sodium manganese pyrophosphate (P-1), substitutional Ag impurity at the Na site (5-fold site), on 1 of 8 sublattice sites by PBEsol => ΔE_sub 3.5 eV